Hf3Pd3Al2 (space group P63/mcm)
functional: r2SCAN
average volume per atom: 17.4 Å³ per atom

CaEuH2Cl2 (space group P4mm)
functional: r2SCAN
average volume per atom: 17.6 Å³ per atom

Na2CdSnS4 (space group C2)
functional: HSE06
average volume per atom: 27.2 Å³ per atom

TiTaPtAl3 (space group Amm2)
functional: PBEsol
average volume per atom: 15.4 Å³ per atom

MgZn5CdSe7 (space group Cm)
functional: LDA
average volume per atom: 22.9 Å³ per atom

Ti2SSe3 (space group Pmm2)
functional: rVV10
average volume per atom: 22.1 Å³ per atom

IrCoPb2 (space group P4/mmm)
functional: r2SCAN
average volume per atom: 19.0 Å³ per atom

BaMgAu2Zn2 (space group P-3m1)
functional: PET-OMAD-S (machine-learned potential)
average volume per atom: 21.9 Å³ per atom